Computed values

crystal	space group	case	method	result	expt.
NaHgSbS4	I-4	-	GW (G0W0@HSE06)	computed smallest direct gap 3.425 eV	-
BSe	-	sheet, two layers, turned 180°, Se over Se	rVV10	computed smallest direct gap 2.950 eV	-
2H-AlAgO$_2$	-	biaxial ε$_∥$ = +2%, (0001) plane	HSE06 hybrid DFT	computed smallest direct gap 4.203 eV	-
Ta2PdS6	C2/m	+3% biaxial strain in the (100) plane	r²SCAN+D3(BJ)	computed smallest direct gap 0.639 eV	-
La$_2$BaO$_4$	Fd$\bar{3}$m, #227	-	DFT (PBEsol)	computed smallest direct gap 3.462 eV	-
SnZnP$_2$	P$\bar{4}$m2, #115	under 2 GPa	DD-RSH-CAM	computed smallest direct gap 1.372 eV	SnZnP2 (I-42d) at ambient pressure: band gap 1.45 eV (298 K)
AuSr$_2$As	Fm$\bar{3}$m, #225	-	SCAN	computed smallest direct gap 1.081 eV	-
ZnBaOPo	P6$_3$mc, #186	-	r2SCAN meta-GGA	computed smallest direct gap 1.483 eV	-
Ga2TaNbO8	Cmmm	at 6 GPa	vdW-DF-C09	computed smallest direct gap 1.617 eV	-
Sc$_2$B$_2$O$_4$SeS	Cm, #8	keeping the Y$_2$B$_2$O$_4$SeS lattice	HSE06 hybrid DFT	computed smallest direct gap 3.206 eV	-
chalcopyrite-type CuPN$_2$	-	biaxial ε$_∥$ = +1.6%, (100) plane	QSGW	computed smallest direct gap 4.272 eV	-
Ga$_3$AlIn$_2$As$_6$	P1, #1	-	HSE06 hybrid DFT	computed smallest direct gap 1.166 eV	-
C40 CrSi$_2$	-	-	HSE06 hybrid DFT	computed smallest direct gap 1.621 eV	smallest direct gap 0.67 eV (optical absorption)
Ga$_5$In$_2$P$_5$Sb$_2$	R3m, #160	-	HSE06 hybrid DFT	computed smallest direct gap 0.354 eV	-
Ru$_2$LiNaS$_6$	C2, #5	-	DFT-LDA	computed smallest direct gap 0.355 eV	-
K$_2$TeBr$_4$	I4/mmm, #139	-	DFT (PBEsol)	computed smallest direct gap 1.716 eV	-
Ga2Sc3N5	C2/m	-	HSE06 hybrid DFT	computed smallest direct gap 2.652 eV	-
LaSrAsS	R3m, #160	-	HISS+SOC	computed smallest direct gap 1.818 eV	-
InSbS3	C2/m	-1% biaxial strain in the (100) plane	v2-sregTM	computed smallest direct gap 1.494 eV	-
Ag$_2$SiSe$_2$S	Cmc2$_1$, #36	-	RS-DDH	computed smallest direct gap 2.148 eV	-
AuRbSe	Cmcm, #63	(100) surface, t$_{film}$ = 6.8 Å	DFT (PBEsol)	computed smallest direct gap 1.838 eV	-
rhombohedral NbKO$_3$	-	biaxial ε$_∥$ = -2%, (0001) plane	LAK	computed smallest direct gap 3.576 eV	-
C$_3$BrN	P2$_1$/m, #11	-	HSE06+D3	computed smallest direct gap 4.973 eV	-
LiO$_2$Br	P4$_2$/ncm, #138	-	RS-DDH	computed smallest direct gap 3.774 eV	-
In$_3$Cu$_3$SiSe$_8$	P$\bar{4}$, #81	keeping the Cu$_3$Ga$_3$SiSe$_8$ lattice	DFT (PBEsol)	computed smallest direct gap 0.453 eV	-
CsB$_3$S$_5$	P1, #1	[100] axis strained uniaxially by -3%	HSE06 hybrid DFT	computed smallest direct gap 3.489 eV; energy relative to the unstrained structure 4.112 meV atom⁻¹; uniaxial tensile stress (negative in compression) -1.660 GPa	-
AlB$_2$N$_3$	P3m1, #156	(11$\bar{2}$0)-plane biaxial strain: +2%, cell clamped out of plane	DFT-LDA	computed smallest direct gap 4.026 eV	-
AgYS$_2$	C2, #5	-	r²SCANh	computed smallest direct gap 3.239 eV	-
La$_3$O$_4$I	P4/mmm, #123	keeping the La$_3$O$_4$At lattice	HSE06 hybrid DFT	computed smallest direct gap 4.107 eV	-
NaCl-type SrSe	-	biaxial ε$_∥$ = -3.6%, (001) plane	HSE06 hybrid DFT	computed smallest direct gap 3.549 eV	unstrained SrSe (NaCl type, Fm-3m): smallest direct gap 4.47 eV (single crystal, 2 K, direct gap at X point)
C$_6$H$_{14}$N$_2$	P2$_1$/c, #14	-	DD-PBE0	computed smallest direct gap 7.895 eV	-
Ru$_3$Ti$_2$P$_2$	R3m, #160	-	r²SCAN+SOC	computed smallest direct gap 0.993 eV	-